First-principles data

| Compound | Space group | Method | RI (long-wavelength limit) | Optical dielectric constant | Index of refraction at 589 nm | Birefringence Δn at long wavelengths | Δn at 589 nm | E_onset (direct absorption, α = 1/μm) [eV] |
|---|---|---|---|---|---|---|---|---|
| BiInS3 (bismuth indium sulfide) | #11 | r2SCAN+rVV10 shifted to the HSE06 gap | 3.02 | 9.09 | 3.46 | 0.243 | 0.388 | 2.35 |